First-principles data

Y₃Cu₃Sb₄ (I4̄3d, cubic), Sn_Sb center
functional: HSE06
acceptor level (0/−) above Ev: 0.01 eV
acceptor level (0/−) below Ec: 0.61 eV

double perovskite Ba₂ZnMoO₆, V_O center
functional: DD-RSH-CAM
remark: further charges may be stable
double donor level (2+/+) above Ev: 3.54 eV
double donor level (2+/+) below Ec: 0.96 eV

PdGeSeS₂ (C2/m, monoclinic), Sb_Ge center
functional: HSE06
donor level (+/0) above Ev: 1.31 eV
donor level (+/0) below Ec: 0.73 eV
acceptor level (0/−) above Ev: 1.67 eV
acceptor level (0/−) below Ec: 0.37 eV

pyrochlore La₂Zr₂O₇, La_Zr center
functional: HSE06
triple donor level (3+/2+) above Ev: 0.30 eV
triple donor level (3+/2+) below Ec: 5.31 eV
double acceptor level (−/2−) above Ev: 4.91 eV
double acceptor level (−/2−) below Ec: 0.69 eV

CdGa₄Sb₄Se (R3m, rhombohedral), Hᵢ center
functional: r²SCAN+rVV10 with HSE06 band edges
transition level (+/−) above Ev: 0.32 eV
transition level (+/−) below Ec: 0.48 eV

BN (F4̄3m, cubic), Si_B-V_N pair
functional: HSE06
double donor level (2+/+) above Ev: 2.60 eV
double donor level (2+/+) below Ec: 3.20 eV
donor level (+/0) above Ev: 2.87 eV
donor level (+/0) below Ec: 2.93 eV
acceptor level (0/−) above Ev: 3.97 eV
acceptor level (0/−) below Ec: 1.82 eV

1T-ZrSe₂, Hᵢ center
functional: HSE06
remark: further charges may be stable
transition level (+/−) above Ev: 0.86 eV
transition level (+/−) below Ec: 0.11 eV

BiSiTe3 (P-31m), Te vacancy
functional: r²SCAN+rVV10 with HSE06 band edges
remark: further charges may be stable
transition level (2+/0) above Ev: 0.09 eV
transition level (2+/0) below Ec: 1.09 eV
transition level (0/2−) above Ev: 0.73 eV
transition level (0/2−) below Ec: 0.45 eV

Rb2Zn2AsP (P-6m2), Rb vacancy
functional: r²SCAN+rVV10 with HSE06 band edges
acceptor level (0/−) above Ev: 0.05 eV
acceptor level (0/−) below Ec: 1.13 eV

4H-SiC, As_Si-V_C pair
functional: r2SCAN
triple donor level (3+/2+) above Ev: 0.28 eV
double donor level (2+/+) above Ev: 0.52 eV
donor level (+/0) above Ev: 1.61 eV
acceptor level (0/−) above Ev: 2.03 eV

Y(SeO3)F (P21/m), F on O's site, site 2e at 0.08 0.25 0.48
functional: r²SCAN with HSE06 band edges
donor level (+/0) above Ev: 2.24 eV
donor level (+/0) below Ec: 3.26 eV
acceptor level (0/−) above Ev: 3.25 eV
acceptor level (0/−) below Ec: 2.25 eV

zinc-blende MgSe, Br_Se center
functional: HSE06
donor level (+/0) above Ev: 3.60 eV
donor level (+/0) below Ec: 0.07 eV

Mg₂Mo₃O₈ (P6₃mc, hexagonal), N_O center, Wyck. 2b, frac. coords. 1/3 2/3 0.82
functional: r²SCAN with HSE06 band edges
donor level (+/0) above Ev: 0.77 eV
donor level (+/0) below Ec: 1.13 eV
acceptor level (0/−) above Ev: 1.03 eV
acceptor level (0/−) below Ec: 0.87 eV

diamond cubic Si (Fd-3m), P on Si's site next to interstitial Ni
functional: HSE06
donor level (+/0) above Ev: 1.12 eV
donor level (+/0) below Ec: 0.03 eV

ZnGaAsS (R3m, rhombohedral), Li_Zn center
functional: HSE06
acceptor level (0/−) above Ev: 0.04 eV
acceptor level (0/−) below Ec: 1.87 eV

amorphous InGaZnO4, Re on In's site, mean over sites
functional: HSE06
remark: this method failed its lab check; a learned potential made the glass
triple donor level (3+/2+) above Ev: 1.76 eV
triple donor level (3+/2+) below Ec: 0.93 eV
double donor level (2+/+) above Ev: 2.59 eV
double donor level (2+/+) below Ec: 0.10 eV

chalcopyrite MgSnP₂, V_Mg center
functional: HSE06
remark: further charges may be stable
donor level (+/0) above Ev: 0.86 eV
donor level (+/0) below Ec: 1.23 eV
transition level (0/2−) above Ev: 1.01 eV
transition level (0/2−) below Ec: 1.09 eV

Cu₂HgGeTe₂Se₂ (C2, monoclinic), F_Se center
functional: r²SCAN+rVV10 with HSE06 band edges
transition level (+/−) above Ev: 0.28 eV
transition level (+/−) below Ec: 0.14 eV

alpha-Al₂O₃ (R3̄c, rhombohedral), C_Al-V_O pair
functional: PBE0
remark: C_Al–v_O(-2) can rearrange into a lower defect; C_Al–v_O(-4) can rearrange into a lower defect; C_Al–v_O(-4) may not be converged; C_Al–v_O can rearrange into a lower defect; the host may rearrange around C_Al–v_O(-4)
transition level (2−/4−) above Ev: 7.31 eV

K₂AuP (Cmcm, orthorhombic), Hᵢ center
functional: r²SCAN+rVV10 with HSE06 band edges
remark: further charges may be stable
transition level (+/−) above Ev: 1.31 eV
transition level (+/−) below Ec: 0.18 eV

NbS3-I (P-1), S vacancy, site 2i at 0.38 0.38 0.19
functional: r²SCAN+rVV10 with HSE06 band edges
donor level (+/0) above Ev: 0.38 eV
donor level (+/0) below Ec: 0.71 eV

Rb₂YScTe₄ (P2/m, monoclinic), Mn_Sc center
functional: DD-RSH-CAM
acceptor level (0/−) above Ev: 0.13 eV
acceptor level (0/−) below Ec: 2.06 eV

NaBa4Sb3O12 (Im-3m), La on Ba's site
functional: HSE06
remark: further charges may be stable
donor level (+/0) above Ev: 3.58 eV
donor level (+/0) below Ec: 0.00 eV

PbFCl-type NdSF, F_S center
functional: r²SCAN with HSE06 band edges
remark: further charges may be stable; 4f levels left out
donor level (+/0) above Ev: 2.13 eV
donor level (+/0) below Ec: 0.02 eV

Ho₂Si₄CN₆ (P2₁/c, monoclinic), Hᵢ center
functional: HSE06
remark: 4f levels left out
transition level (+/−) above Ev: 2.74 eV
transition level (+/−) below Ec: 1.68 eV

Rh2O3(II)-type In₂O₃, Sn_In center
functional: r²SCAN with HSE06 band edges
remark: further charges may be stable; Its formation energy is below zero at every Fermi level, so either the crystal takes up this defect in bulk, or a competing phase that would limit it isn't listed
donor level (+/0) above Ev: 2.46 eV
donor level (+/0) below Ec: 0.01 eV

CsPrS2 (R-3m), F on S's site
functional: r²SCAN+rVV10 with HSE06 band edges
remark: further charges may be stable; 4f levels left out
donor level (+/0) above Ev: 2.96 eV
donor level (+/0) below Ec: 0.04 eV

a-O-Nb (28.6 at.% Nb, balance O), H_O center, site-averaged
functional: r2SCAN
remark: the same calculation in HSE06 failed its lab check; a learned potential made the glass
donor level (+/0) above Ev: 3.16 eV
acceptor level (0/−) above Ev: 3.01 eV
transition level (+/−) above Ev: 3.05 eV

YAG (Y3Al5O12) (Ia-3d), Zr on Y's site
functional: HSE06
donor level (+/0) above Ev: 4.95 eV
donor level (+/0) below Ec: 1.35 eV
acceptor level (0/−) above Ev: 6.25 eV
acceptor level (0/−) below Ec: 0.05 eV

Mg₃WO₆ (R3̄, rhombohedral), Oᵢ center
functional: r²SCAN with HSE06 band edges
double donor level (2+/+) above Ev: 0.86 eV
double donor level (2+/+) below Ec: 3.94 eV
donor level (+/0) above Ev: 1.41 eV
donor level (+/0) below Ec: 3.40 eV
transition level (0/2−) above Ev: 2.73 eV
transition level (0/2−) below Ec: 2.08 eV

Sr₂SnS₄ (Ama2, orthorhombic), N_S center, 4b (0.25, 0.07, 0.81)
functional: r²SCAN+rVV10 with HSE06 band edges
acceptor level (0/−) above Ev: 1.48 eV
acceptor level (0/−) below Ec: 2.13 eV

MgSb2O4 (P42/mbc), interstitial H
functional: DD-RSH-CAM
transition level (+/−) above Ev: 3.60 eV
transition level (+/−) below Ec: 0.67 eV